First-principles data

InB4N5 in Imm2 by hybrid DFT (HSE06) → cell volume V (Z = 2) 145.1 Å³